First-principles data

a-Ta2O5-Bi2O3 (39 mol% Bi2O3, balance Ta2O5) / r2SCAN+rVV10 (remark: a learned potential made the glass) / ion-clamped dielectric constant 4.69 / ε(0) 27.5